Computed values

Within GGA-PBEsol, TeO2Br2 (P4/mmm) is found to have a cell volume V of 120.1 Å³, a number of formula units Z of 1 and a volume per atom of 24.02 Å³.

Within GGA-PBEsol, YScO3 (P2_1/m) is found to have a volume of the unit cell (10 atoms) of 125.8 Å³.